Simulation summary

At the r2SCAN level, lutetium gallium oxide (LuGa3O6) (space group Pbca) shows an E_f of -2.49 eV/atom.